r2SCAN+rVV10 run on CsScUSe5 (space group Cmcm) finished: shortest Se–Se distance = 2.37 angstrom, distance between the nearest scandium and selenium atoms = 2.70 angstrom, distance between the nearest uranium and selenium atoms = 2.90 angstrom, distance between the nearest cesium and selenium atoms = 3.59 angstrom
r²SCAN run on beta-molybdenum diboride(0001) surface (space group R-3m), top layer 2 B, then Mo and, on the other side, top layer Mo, then B finished: average surface energy of the two slab faces = 3.36 J/m², mean tensile surface stress τ (in-plane average) = 7.1 N/m